* non-crystalline Sb21Se24.5Te54.5: r2SCAN+D3 (remark: a learned potential made the glass) formation energy -0.008 eV/atom
* amorphous Al53Si42Ti5 oxide: r²SCAN (remark: a learned potential made the glass) formation energy -3.017 eV/atom
* non-crystalline Al0.57Si0.43OxNy (N/(N+O) = 0.26): r²SCAN (remark: a learned potential made the glass) formation energy -2.470 eV/atom
* non-crystalline Si0.89Al0.11O1.945: r²SCAN (remark: a learned potential made the glass) formation energy -2.918 eV/atom